First-principles data

Compound  Symmetry  Case  Functional  Remark  Result
triclinic TaNiNdCaO6  No. 2  -  HSE06, on the structure from r²SCAN+U  -  electronic contribution to the dielectric constant 4.28
monoclinic Ga2SrAs2(001)  No. 10  terminated by Ga over As, from the bulk band edges  DFT-HSE06  -  surface electron affinity χ 3.11 eV
orthorhombic WZrB2  No. 38  -  DFT-r2SCAN  -  elastic constant C11 520 GPa; elastic constant C12 154 GPa; elastic constant C13 147 GPa; elastic constant C22 478 GPa; elastic constant C23 164 GPa; elastic constant C33 370 GPa
monoclinic GaSc3Sb4Se4Te8  No. 6  -  rev-vdW-DF2  -  density 5.798 g/cm^3; average nearest-neighbour interatomic distance 2.841 Å; lattice parameter along the a axis 7.145 Å; lattice parameter b 4.108 Å; c lattice constant 20.00 Å; ∠(a, c) of the conventional cell 98.14 degrees
triclinic PtS4F  No. 2  -  r²SCAN with spin–orbit coupling  -  900 K thermoelectric power (TEP) without doping 96 uV/K
MnV2TeO7  P-1  Mn and V on each other's sites, charge: 0  r²SCAN+U  -  formation energy of a pair of neighbouring anti-site defects 1.00 eV
tetragonal InCo2FeN  No. 123  -  DFT-r2SCAN  doubtful  mean atomic volume 11.4 Å³ per atom
Ti2GaN(0001) [P63/mmc] deposited on SiGe(110) [F-43m]  -  -  r²SCAN+rVV10  -  shortest interatomic distance across the interface 2.49 Å; potential step due to the interface dipole 0.08 eV